r²SCAN run on NaReF8 [P4/nmm, tetragonal] finished: energy above hull = 4 meV/atom, cohesive energy = 3.95 eV/atom, density = 4.96 g/cm³, formation energy with spin-orbit coupling = -2.375 eV/atom
r²SCAN run on Mg2SeS [R-3m] finished: energy above hull = 19 meV/atom, cohesive energy = 3.78 eV/atom, density = 3.48 g/cm³
r²SCAN+U run on LiInMo3O8 [P3m1, trigonal] finished: energy above hull = 72 meV/atom, density = 6.23 g/cm³
r²SCAN run on SrGeV2O8 [P-3, trigonal] finished: energy above hull = 27 meV/atom, cohesive energy = 5.70 eV/atom, density = 3.98 g/cm³
r²SCAN+U+rVV10 run on YInVCl6 [P-31c] finished: energy above hull = 40 meV/atom, density = 2.97 g/cm³
r²SCAN+rVV10 run on NbP2Se6 [P1, triclinic] finished: energy above hull = 41 meV/atom, cohesive energy = 3.70 eV/atom, density = 4.52 g/cm³
r²SCAN run on KAlP [C2/m] finished: energy above hull = 38 meV/atom, cohesive energy = 3.23 eV/atom, density = 2.24 g/cm³
r²SCAN run on K2Pu3O8(SeO3)2 [P-1, triclinic] finished: energy above hull = 0.0 meV/atom, cohesive energy = 4.87 eV/atom, density = 5.60 g/cm³, formation energy with spin-orbit coupling = -2.234 eV/atom
r²SCAN+rVV10 run on Sr2CuO2ICl [I4mm, tetragonal] finished: energy above hull = 9 meV/atom, cohesive energy = 4.58 eV/atom, density = 5.10 g/cm³, formation energy with spin-orbit coupling = -2.218 eV/atom
r²SCAN+rVV10 run on Rb2LaNpS4 [P2/m, monoclinic] finished: energy above hull = 1 meV/atom, cohesive energy = 4.94 eV/atom, density = 4.74 g/cm³, formation energy with spin-orbit coupling = -2.009 eV/atom
r²SCAN run on Rb2TeO3 [P-3, trigonal] finished: energy above hull = 0.0 meV/atom, cohesive energy = 3.66 eV/atom, density = 4.18 g/cm³, formation energy with spin-orbit coupling = -1.604 eV/atom
r²SCAN+rVV10 run on Cs2K2SI2 [I4/mmm, tetragonal] finished: energy above hull = 84 meV/atom, cohesive energy = 2.83 eV/atom, density = 3.12 g/cm³, formation energy with spin-orbit coupling = -1.483 eV/atom
r²SCAN+rVV10 run on NpOCl3 [P42/mnm] finished: energy above hull = 65 meV/atom, cohesive energy = 4.58 eV/atom, density = 4.67 g/cm³, formation energy with spin-orbit coupling = -2.265 eV/atom
r²SCAN+U run on RbK2CoO4 [I-42m, tetragonal] finished: energy above hull = 88 meV/atom, density = 3.21 g/cm³
r²SCAN+rVV10 run on Cs4SnSiSe6 [Cm] finished: energy above hull = 4 meV/atom, cohesive energy = 3.45 eV/atom, density = 4.22 g/cm³, formation energy with spin-orbit coupling = -1.145 eV/atom
r²SCAN+rVV10 run on Cs2Ba2US6 [C2/m, monoclinic] finished: energy above hull = 59 meV/atom, cohesive energy = 4.60 eV/atom, density = 4.08 g/cm³, formation energy with spin-orbit coupling = -1.849 eV/atom
r²SCAN+U run on Ba4Co6F19 [C2, monoclinic] finished: energy above hull = 48 meV/atom, density = 5.00 g/cm³
r²SCAN+U run on Ca6AlCr3Si6O24 [C2/c, monoclinic] finished: energy above hull = 1 meV/atom, density = 3.78 g/cm³
r²SCAN+U run on Mg2InWO6 [P1, triclinic] finished: energy above hull = 60 meV/atom, density = 6.59 g/cm³
r²SCAN+rVV10 run on MgGeF6·6H2O [P21/c, monoclinic] finished: energy above hull = 6 meV/atom, cohesive energy = 3.89 eV/atom, density = 2.11 g/cm³
r²SCAN+rVV10 run on Cs2KInBi2 [Ibam, orthorhombic] finished: energy above hull = 0.0 meV/atom, cohesive energy = 2.26 eV/atom, density = 5.26 g/cm³, formation energy with spin-orbit coupling = -0.554 eV/atom
r²SCAN run on Rb2TlBiF6 [P21/c] finished: energy above hull = 36 meV/atom, cohesive energy = 3.71 eV/atom, density = 5.39 g/cm³, formation energy with spin-orbit coupling = -2.524 eV/atom
r²SCAN+U+rVV10 run on MnOCl [P21/m] finished: energy above hull = 61 meV/atom, density = 3.55 g/cm³
r²SCAN run on NaRuO4 [I41/a, tetragonal] finished: energy above hull = 11 meV/atom, cohesive energy = 4.29 eV/atom, density = 3.88 g/cm³
r²SCAN+U run on Cu2CoF6 [C2/m, monoclinic] finished: energy above hull = 69 meV/atom, density = 4.58 g/cm³
r²SCAN run on Li3TaO4 [P2/c, monoclinic] finished: energy above hull = 0.0 meV/atom, cohesive energy = 5.72 eV/atom, density = 5.93 g/cm³, formation energy with spin-orbit coupling = -2.708 eV/atom
r²SCAN+U run on BiCoF6 [P-1, triclinic] finished: energy above hull = 51 meV/atom, density = 5.41 g/cm³, formation energy with spin-orbit coupling = -2.252 eV/atom
r²SCAN+U run on Fr3CrF6 [Fm-3m] finished: energy above hull = 0.0 meV/atom, density = 6.31 g/cm³, formation energy with spin-orbit coupling = -3.044 eV/atom
r²SCAN+rVV10 run on Li2Pb2WO6 [P-3, trigonal] finished: energy above hull = 91 meV/atom, cohesive energy = 5.12 eV/atom, density = 7.23 g/cm³, formation energy with spin-orbit coupling = -1.894 eV/atom
r²SCAN run on Ac2ZrP2N6 [R-3m, rhombohedral] finished: energy above hull = 0.0 meV/atom, cohesive energy = 5.82 eV/atom, density = 7.38 g/cm³, formation energy with spin-orbit coupling = -1.430 eV/atom
r²SCAN run on CuPtTaO6 [P42nm, tetragonal] finished: energy above hull = 50 meV/atom, cohesive energy = 5.38 eV/atom, density = 9.13 g/cm³, formation energy with spin-orbit coupling = -1.545 eV/atom
r²SCAN+U+rVV10 run on Ni(NH3)2C2O4 [C2/c, monoclinic] finished: energy above hull = 37 meV/atom, density = 2.03 g/cm³